First-principles data

HSE06 predicts that CsPt2Se3 (R-3m) has a calculated bandgap of 1.76 eV.
r2SCAN predicts that SrGa2O4 (P21) has a powder SHG coefficient of 0.46 pm/V, a d_max for E(2ω) ∥ E(ω) of 0.74 pm/V and a Miller's rule coefficient Δ of 0.045 pm/V.
r2SCAN gives a (1 1 0)-oriented TaWB surface (Cmcm) (outermost layer W, subsurface B and, on the other side, outermost layer Ta, subsurface Ta) a mean specific surface energy of 4.33 J/m² and an azimuthally averaged mean surface stress (tensile > 0) of 3.4 N/m.
Boltzmann equation in r2SCAN+U gives Ni2Ge3O8 (R-3m) (temperature: 300) a mean phonon Γ/ω at 300 K (r2SCAN+U BTE) of 1.60 % and a proportion of κ_lat due to intermode phonon tunnelling at 300 K (Boltzmann transport, r²SCAN+U) of 2.87 %.